{"formula": "DyNiGa", "sg": "Pnma, No. 62", "xc": "PBE", "unit cell volume [Å³]": 216.2, "number of atoms in the cell": 12}
{"formula": "ZnCd3Te4", "sg": "P-43m", "xc": "Stillinger-Weber (force field)", "unit-cell volume [Å³]": 260.1, "number of formula units Z": 1, "volume per atom [Å³]": 32.52}